First-principles data

Q: What does DFT-r2SCAN give for LaPd2 (Cmcm)?
A: The unit cell volume (Z = 4) is 254.5 Å³.

Q: What does rVV10 give for CrMoO6 (Pm)?
A: The unit cell volume is 98.68 Å³, the number of formula units Z is 1 and the volume per atom is 12.33 Å³.

Task: estimate the r2SCAN+rVV10 result for Au2ClI (Cmme).
Answer: unit cell volume 452.0 Å³ and number of formula units Z 4

Task: estimate the DFT-r2SCAN result for B4Co4NbY (P4/mmm).
Answer: unit cell volume (10 atoms) 106.1 Å³

Task: estimate the MACE-MPA-0+D3(BJ) (machine-learned potential) result for Se (C2) (remark: doubtful: it relaxed to a cell whose proportions differ from the given one's by over 8%).
Answer: unit cell volume (6 atoms) 172.3 Å³

Task: estimate the DFT-r2SCAN result for Al3LiP2S2 (Pmc21).
Answer: unit cell volume (16 atoms) 324.0 Å³ and volume per atom 20.25 Å³

Q: What does r2SCAN+rVV10 give for LiZnPS4 (I-4)?
A: The unit cell volume (14 atoms) is 292.3 Å³.

Q: What does DFT-r2SCAN give for Au2GeP2 (C2/m)?
A: The unit cell volume is 388.0 Å³ and the number of formula units Z is 4.

Task: estimate the DFT-r2SCAN result for MoNi (Pmma).
Answer: unit cell volume (4 atoms) 51.48 Å³ and volume per atom 12.87 Å³

Task: estimate the DFT-r2SCAN result for Bi3Pd2Sr2 (C2/m).
Answer: unit cell volume 388.6 Å³, number of atoms in the cell 14 and volume per atom 27.76 Å³

Task: estimate the DFT-PBEsol result for Rh2ZnGe (P4/mmm).
Answer: unit cell volume (4 atoms) 53.71 Å³

Q: What does rVV10 give for PtV2S4Se2 (C2/m)?
A: The unit cell volume is 344.2 Å³ and the number of atoms in the cell is 18.

Q: What does PET-OMat-S (machine-learned potential) give for InBNP (P3m1)?
A: The unit cell volume (4 atoms) is 56.48 Å³ and the volume per atom is 14.12 Å³.

Q: What does HSEsol give for ZnMn2O4 (I41/amd)?
A: The unit cell volume (Z = 4) is 293.4 Å³.

Q: What does SevenNet-0 (machine-learned potential) give for Er2SbSe (R-3m)?
A: The unit cell volume (hexagonal axes) is 314.1 Å³ and the number of atoms in the cell is 12.

Task: estimate the rev-vdW-DF2 result for monoclinic As2Zn.
Answer: unit cell volume 567.8 Å³, number of atoms in the cell 24 and volume per atom 23.66 Å³

Q: What does PET-MAD-S 1.6 (machine-learned potential) give for Hg4S3Te (Pm)?
A: The unit cell volume is 226.6 Å³ and the number of atoms in the cell is 8.

Task: estimate the DFT-r2SCAN result for Be2CoTi (I4/mmm).
Answer: unit cell volume (8 atoms) 82.88 Å³

Q: What does PET-MAD-S 1.6 (machine-learned potential) give for Al3GaInSb5 (R3m)?
A: The unit cell volume (hexagonal axes) is 913.8 Å³ and the number of formula units Z is 3.

Q: What does DFT-r2SCAN give for Li4MgSb2 (R3m)?
A: The unit cell volume (hexagonal axes) is 430.1 Å³ and the number of atoms in the cell is 21.

Task: estimate the DFT-r2SCAN result for LaCo3Si2 (P6/mmm).
Answer: unit cell volume (6 atoms) 85.50 Å³ and volume per atom 14.25 Å³

Q: What does DFT-r2SCAN give for ordered Mg0.5Zn0.5SnTe2 (Pmm2)?
A: The unit cell volume (8 atoms) is 284.4 Å³ and the volume per atom is 35.55 Å³.

Task: estimate the DFT-r2SCAN result for NaCrH3 (Pnma).
Answer: unit cell volume 198.8 Å³ and number of formula units Z 4

Task: estimate the SevenNet-l3i5 (machine-learned potential) result for LuN3W (C2/c).
Answer: unit cell volume (40 atoms) 610.7 Å³ and volume per atom 15.27 Å³